First-principles data

At the hybrid DFT (HSE06) level, C12H12N2O4 (space group Cc, monoclinic) shows a theoretical least direct gap of 4.52 eV and a theoretical band gap with spin-orbit coupling of 4.45 eV.

According to DFT (r2SCAN), CsCl-type RhIn (space group Pm-3m) (-2% biaxial strain in the (001) plane) has a lowest optical phonon at the zone centre (negative if imaginary) of 170.7 cm⁻¹.

At the r²SCAN+U shifted to the HSE06 gap level, CoZnMg30O32 (space group P4/mmm, tetragonal) shows a refractive index at long wavelengths of 1.70, an electronic permittivity of 2.90, a refractive index at 589 nm of 1.72, a birefringence at long wavelengths of 0.000, a birefringence at 589 nm of 0.000 and a Abbe number of 65.

At the DFT (r2SCAN) level, Y2La2O4TeSe (space group Amm2, orthorhombic) (biaxially strained by -1% in the (001) plane) shows a volume of 20 Å³/atom.

According to hybrid DFT (HSE06), Rb2RuCl2F4 (space group C2/m) has a theoretical band gap of 2.2 eV.

At the r²SCAN+U level, VTi2Sr3O9 (space group C2/m, monoclinic) shows an energy of formation of -3.3 eV/atom.

At the r²SCAN + spin-orbit coupling level, CaY3Fe (space group Pm-3m) shows an orbital moments (spins along a, Y) of -0.003 μB and an orbital moments (spins along a, Fe) of 0.037 μB.

According to r²SCAN with HSE06's shift, zirconium strontium oxynitride glass (Sr/(Zr+Sr) = 0.3, N/(N+O) = 0.2) (remark: a learned potential made the glass) has a theoretical Tauc gap of 3.768 eV and a refractive index at 633 nm of 2.198.